First-principles data

crystal & space group & case & functional & minimum direct gap from r²SCAN-based G₀W₀ [eV] & difference between the direct and fundamental band gaps (G0W0 from r2SCAN) [eV] \\
\hline
Al$_2$WO$_6$ & #60 & start: r²SCAN & G0W0 from r2SCAN & 4.55 & 0.02 \\